DFT results

## tetragonal La10Co2Si5 (I422)
r2SCAN results
mass density: 5.87 g/cm^3
energy relative to competing phases: 63 meV atom⁻¹
crystal binding energy relative to isolated atoms: 4.72 eV/atom
total density of states (TDOS) at EF: 0.55 per eV per atom

## orthorhombic CsNbTeO6 (Imma)
PBE results
mass density: 5.23 g/cm^3
energy relative to competing phases: -71 meV atom⁻¹
crystal binding energy relative to isolated atoms: 5.07 eV/atom

## CsRuHgAs (Cmce)
r2SCAN results
mass density: 7.11 g/cm^3
energy relative to competing phases: 21 meV atom⁻¹
crystal binding energy relative to isolated atoms: 2.98 eV/atom
total density of states (TDOS) at EF: 0.64 per eV per atom

## cubic MoAl12 (Im-3)
r2SCAN results
mass density: 3.26 g/cm^3
crystal binding energy relative to isolated atoms: 3.86 eV/atom
total density of states (TDOS) at EF: 0.27 per eV per atom
experimental value: density = 3.28 g/cm³ (pycnometric)

## orthorhombic AlOCl (Pmmn)
r²SCAN+rVV10 results
mass density: 2.95 g/cm^3
energy relative to competing phases: 5 meV atom⁻¹
crystal binding energy relative to isolated atoms: 5.33 eV/atom
experimental value: density = 2.6 g/cm³ (powder, X-ray density, X-ray diffraction)

## tetragonal RbBr3 (I4/mcm)
r2SCAN results
mass density: 3.56 g/cm^3
energy relative to competing phases: 34 meV atom⁻¹
crystal binding energy relative to isolated atoms: 2.22 eV/atom

## hexagonal Ta5Os3C (P6_3/mcm)
r2SCAN results
mass density: 17.87 g/cm^3
crystal binding energy relative to isolated atoms: 8.32 eV/atom
total density of states (TDOS) at EF: 0.50 per eV per atom

## double perovskite NaLa2IrO6
r2SCAN results
mass density: 7.32 g/cm^3
energy relative to competing phases: -24 meV atom⁻¹
crystal binding energy relative to isolated atoms: 5.82 eV/atom